Simulation summary

r²SCAN+rVV10 predicts that trigonal CsRbThCl₆ (#163) has a band centre from the valence band top (filled shells, Th 5f) of -0.59 eV, an electrons per atom (filled shells, Cl 3p) of 5.5 and a band centre from the valence band top (filled shells, Cl 3p) of -0.81 eV.
r²SCAN+rVV10 predicts that Cs<sub>3</sub>LaBr<sub>6</sub> (C2/c) has a band centre from the valence band top (filled shells, Br 4p) of -0.92 eV.
r²SCAN+rVV10 gives In<sub>3</sub>AsSe<sub>3</sub> (Cm) a band centre from the valence band top (filled shells, As 4p) of -2.76 eV, an electrons per atom (filled shells, Se 4p) of 4.5 and a band centre from the valence band top (filled shells, Se 4p) of -2.67 eV.
r²SCAN+rVV10 gives AlTa<sub>4</sub>Te<sub>6</sub>Se<sub>2</sub> (Imm2) a band centre from the valence band top (filled shells, Te 5p) of -3.17 eV, an electrons per atom (filled shells, Se 4p) of 4.3 and a band centre from the valence band top (filled shells, Se 4p) of -3.70 eV.
r²SCAN+rVV10 predicts that Cs3NaCe3Te8 (R-3m) has a band centre from the valence band top (filled shells, Te 5s) of -9.92 eV, an electrons per atom (filled shells, Te 5p) of 4.6 and a band centre from the valence band top (filled shells, Te 5p) of -1.41 eV.
r²SCAN+U gives RbKUBr<sub>6</sub> (P-31c) a band centre from the valence band top (filled shells, U 5f) of -0.65 eV, an electrons per atom (filled shells, Br 4p) of 5.4 and a band centre from the valence band top (filled shells, Br 4p) of -1.67 eV.
r²SCAN+rVV10 gives Tl<sub>3</sub>Fe<sub>2</sub>Se<sub>4</sub> (C2/m) a band centre from the valence band top (filled shells, Se 4p) of -2.74 eV.
r²SCAN gives CeCuS<sub>2</sub> (P2<sub>1</sub>/c) a band centre from the valence band top (filled shells, S 3p) of -3.91 eV.